Simulation summary

| crystal | space group | case | functional | mixing energy [meV/atom] | interaction parameter [eV per shared site] | net spin moment [μB/atom] | density [g/cm³] | volume above Vegard's law [%] |
|---|---|---|---|---|---|---|---|---|
| Ni0.333Ca0.667Nb2O6 | Pbcn, orthorhombic | disordered solid solution | r²SCAN+U | 14.4 | 0.581 | 0.07 | 4.97 | 0.7 |